First-principles data

Calculations on C7H8BrNO2 (P21/c) with r2SCAN+rVV10 shifted to the HSE06 gap yield a long-wavelength refractive index of 1.77, a clamped-ion dielectric permittivity ε(∞) of 3.13, a refractive index at 589 nm of 1.82, a double refraction at long wavelengths of 0.193, an optical anisotropy Δn (589 nm) of 0.215 and an Abbe number of 23.
With r2SCAN with spin–orbit coupling, we obtain for SnGeSe2 (P2_1/m, no. 11) a bandgap (r2SCAN, SOC included) of 0.81 eV.
Calculations on Nb2FePt9 (P4/mmm, no. 123) with DFT-r2SCAN yield an average net Bader charge per Nb atom of 1.73 e, an average net Bader charge per Fe atom of 0.95 e and an average net Bader charge per Pt atom of -0.49 e.
With HISS, we obtain for Mg4Pt3AuAl2 (C2, no. 5) a density of states N(E) averaged over approximately EF ± 0.4 eV of 0.250 states/eV per atom.